Formula; Functional; Remark; Vibrational thermal conductivity at 300 K [W/(m K)]
amorphous Co62B17Fe14Ni7; DFT-r2SCAN; "a learned potential made the glass; this method failed its lab check"; 1